Simulation summary

rock-salt RbCl in #225 by BLYP => unit cell volume 315.8 Å³, number of formula units Z 4
BaI₂ in #58 by hybrid DFT (HSE06) => unit cell volume 332.8 Å³, number of atoms in the cell 6
Ba₄Nb₆O₁₃ in #107 by DFT (r2SCAN) => unit cell volume (Z = 2) 654.6 Å³
Hg₂Sn₂Bi₃As in #5 by DFT (r2SCAN) => unit cell volume 556.6 Å³, number of atoms in the cell 16, volume per atom 34.79 Å³
Mg₃NH₃ in #221 by DFT (PBE) => unit cell volume 75.27 Å³, number of atoms in the cell 7, volume per atom 10.75 Å³
Au₃AlO₄ in #2 by DFT (r2SCAN) => unit cell volume (16 atoms) 206.9 Å³, volume per atom 12.93 Å³
InZrS₂ in #156 by r²SCAN+rVV10 => unit cell volume (Z = 1) 95.20 Å³
RbHf₂S₄ in #11 by DFT (r2SCAN) => unit cell volume 371.3 Å³, number of atoms in the cell 14, volume per atom 26.52 Å³
Ba3Mo2As4 in Cmcm by DFT (r2SCAN) => unit cell volume (108 atoms) 3144 Å³
BaCdSn in Imm2 by DFT (r2SCAN) => unit cell volume (Z = 4) 385.4 Å³
ZnGaO(AsO₄) in #15 by DFT (r2SCAN) => unit cell volume (32 atoms) 380.8 Å³
PbTaAsO₆ in #149 by DFT (r2SCAN) => unit cell volume (Z = 1) 122.5 Å³